{"formula": "RbNaTl2Cl8", "sg": "I-4", "xc": "r²SCAN+rVV10", "calculated minimum direct energy gap [eV]": 2.60, "calculated E_gap with SO coupling [eV]": 2.60}
{"formula": "TiCr3Ni12", "sg": "P4/mmm", "xc": "r2SCAN", "μ_0M_s [T]": 0.44, "spin polarization of the density of states at the Fermi level [%]": 86}